formula & space group & theory & result \\
\hline
AcSn3 & I4/mmm & DFT (r2SCAN) & cell volume V (Z = 8) 966.7 Å³ \\
β-Ta & P4$_2$/mnm & DFT (PBEsol) & unit cell volume (30 atoms) 540.6 Å³ \\
BiAgCaSr & F-43m & DFT (LDA) & conventional cell volume (Z = 4) 442.1 Å³; volume per atom 27.63 Å³ \\
MgCu$_2$Br$_4$ & I-42m & r2SCAN+rVV10 & unit cell volume (Z = 2) 354.2 Å³ \\